Formula	Symmetry	System	Theory	Work function [eV]
Al₂InPd₈(100) surface	C2/m	19.3 Å film	HSE06	4.4
PSe₂Ti₂	-	2D sheet, two layers, turned 180°, Se over P	rVV10	5.5
Ba4Cu3Mn2O4S4	Ibam	(013) surface	r²SCAN	3.5
AgIrTi₄(100) surface	P4/mmm	Ti₂Ir-terminated, with Ti₂Ag beneath	r²SCAN	3.7